Computed values

Ni8In2P in P4/mmm by r2SCAN meta-GGA → magnetisation 0.035 T, spin polarisation at Fermi level -53 %
CsGdTe3O8 in R-3 by r2SCAN meta-GGA → magnetisation 0.36 T
LaSc4Mg5 in P4/mmm by r2SCAN meta-GGA → magnetisation 0.001 T, spin polarisation at Fermi level -4 %
Be1 Cr1 Cs1 Te3 in #63 by r²SCAN+rVV10 → magnetisation 0.19 T, spin polarisation at Fermi level 73 %
F5 Mn1 Ra1 in #19 by r²SCAN+U → magnetisation 0.44 T
Al4 Co1 Mn3 in #123 by r2SCAN meta-GGA → magnetisation 0.25 T, spin polarisation at Fermi level -14 %
BaAuVTe3 in P21/m by r²SCAN+rVV10 → magnetisation 0.15 T, spin polarisation at Fermi level 83 %
double perovskite LiBa2OsO6 by r2SCAN meta-GGA → magnetisation 0.087 T, spin polarisation at Fermi level 93 %
Ce2Sc2Si2O in I4/mmm by r2SCAN meta-GGA → magnetisation 0.29 T
Eu1 Np1 O4 in #166 by r²SCAN+U → magnetisation 1.19 T, spin polarisation at Fermi level 100 %
ZrFeSi2 in Cmce by r2SCAN meta-GGA → magnetisation 0.009 T, spin polarisation at Fermi level 0.0 %
In1 O6 Pu1 Sr2 in #14 by r²SCAN+U → magnetisation 0.24 T
BaCaBi in P4/nmm by r²SCAN+rVV10 → magnetisation 0.10 T, spin polarisation at Fermi level 89 %
B2 Fe5 Si1 Zr2 in #6 by r2SCAN meta-GGA → magnetisation 0.28 T, spin polarisation at Fermi level -45 %
Cl6 Pu1 Tl2 in #14 by r²SCAN+U → magnetisation 0.16 T
Ga1 Pd14 V1 in #123 by r2SCAN meta-GGA → magnetisation 0.042 T, spin polarisation at Fermi level 29 %
Co2 Cs3 F9 in #15 by r²SCAN+U → magnetisation 0.37 T
C14H6CaCuN2O8 in #14 by r²SCAN+rVV10 → magnetisation 0.035 T
EuPu2H8 in Immm by r2SCAN meta-GGA → magnetisation 1.71 T, spin polarisation at Fermi level 100 %
Ca1 Rb2 Se4 U1 in #10 by r²SCAN+rVV10 → magnetisation 0.094 T
Ag1 K4 O12 Pu3 in #12 by r²SCAN+U → magnetisation 0.19 T
Ca2 Ge3 Ir4 Ni1 in #115 by r2SCAN meta-GGA → magnetisation 0.020 T, spin polarisation at Fermi level -14 %
Cl1 K4 Np1 O10 S2 in #13 by r²SCAN+U → magnetisation 0.073 T
Ca8 Pd1 Zn2 in #12 by r2SCAN meta-GGA → magnetisation 0.015 T, spin polarisation at Fermi level 0.0 %